When monoclinic Mg2Y2Cu2As3P in Cm, monoclinic is calculated with DFT-r2SCAN, the unit cell volume (20 atoms) is 402.3 Å³. We ran DFT-r2SCAN on tetragonal SrLaInO4 in I4mm, tetragonal and found that its volume of the unit cell (14 atoms) is 214.0 Å³ and its volume per atom is 15.28 Å³. We ran r2SCAN0 on hexagonal NaAl11O17 in P63/mmc, hexagonal and found that its unit cell volume (Z = 2) is 600.9 Å³ and its volume per atom is 10.36 Å³. We ran DFT-r2SCAN on orthorhombic Hf4GeN2 in Cmcm, orthorhombic and found that its conventional cell volume (Z = 4) is 416.9 Å³.